Q: What does HSE06+D3(BJ) give for TiVNb2S8 in P-3m1?
A: The net magnetization is 0.09 μB/atom.

Q: What does r2SCAN+rVV10 with HSE06 band edges give for monoclinic As2S3(010) contacted by body-centered tetragonal In(101) (remark: this method failed a lab check: a barrier's change between two metals on one substrate)?
A: The Schottky barrier height for electrons is 0.81 eV and the Schottky barrier height for holes is 1.90 eV.

Q: What does r2SCAN+rVV10 give for non-crystalline AlSiZrHfON (18.7 at.% Al, 9 at.% Si, 5.2 at.% Zr, 4.5 at.% Hf, 57 at.% O and 5.6 at.% N) (remark: a learned potential made the glass; this method failed its lab check; its conductivities tend to be low)?
A: The vibrational thermal conductivity at 100 K in the Allen–Feldman model is 0.410 W/mK, the vibrational thermal conductivity at 150 K in the Allen–Feldman model is 0.603 W/mK, the vibrational thermal conductivity at 200 K in the Allen–Feldman model is 0.749 W/mK, the vibrational thermal conductivity at 250 K in the Allen–Feldman model is 0.857 W/mK, the vibrational thermal conductivity at 400 K in the Allen–Feldman model is 1.04 W/mK and the vibrational thermal conductivity at 500 K in the Allen–Feldman model is 1.10 W/mK.

Q: What does r2SCAN's bands fitted to HSE06's (with spin-orbit coupling) give for AgZn2GaS4 in I-42m?
A: The energy gap Eg of the band structure used, at the HSE06+SOC level is 2.77 eV.